DFT results

crystal & space group & method & result \\
\hline
Ac$_{2}$MgN$_{2}$I$_{2}$ & I4/mmm, tetragonal & r2SCAN+rVV10 & cell volume V (Z = 2) 356.2 Å³ \\
ordered PtSe$_{1.5}$Te$_{0.5}$ & P2/m, monoclinic & rVV10 & cell volume 276.1 Å³; number of atoms in the cell 12 \\
YFe$_{2}$ & P6$_{3}$/mmc, hexagonal & PBEsol & cell volume 182.2 Å³; number of formula units Z 4 \\
BeSnPAs & I2$_{1}$2$_{1}$2$_{1}$, orthorhombic & r2SCAN & unit cell volume 336.7 Å³; number of atoms in the cell 16; volume per atom 21.04 Å³ \\
Al$_{2}$S$_{2}$Te & C2/m, monoclinic & rVV10 & volume of the conventional unit cell (Z = 4) 491.3 Å³; volume per atom 24.57 Å³ \\
Cs$_{3}$LaBr$_{6}$ & R3, rhombohedral & r2SCAN0 & cell volume (hexagonal axes, Z = 3) 1454 Å³ \\
barringerite (Fe$_{2}$P) & - & r2SCAN & volume of the unit cell 98.55 Å³; number of atoms in the cell 9; volume per atom 10.95 Å³ \\
Ti$_{2}$CO & R-3m, rhombohedral & r2SCAN+rVV10 & unit-cell volume (hexagonal axes, 12 atoms) 119.0 Å³ \\
RbKCl$_{2}$ & Fm-3m, cubic & PBEsol & cell volume V 445.6 Å³; number of formula units Z 4; volume per atom 27.85 Å³ \\
MnGeO$_{3}$ & Pbca, orthorhombic & HSE06 & unit cell volume (80 atoms) 989.6 Å³ \\
Nb$_{5}$Al$_{3}$ & I4/mcm, tetragonal & r2SCAN+D3(BJ)-ATM & unit-cell volume (Z = 4) 545.2 Å³ \\
zinc-blende CdSe & F-43m & r2SCAN+rVV10 & cell volume V (8 atoms) 228.1 Å³; volume per atom 28.52 Å³ \\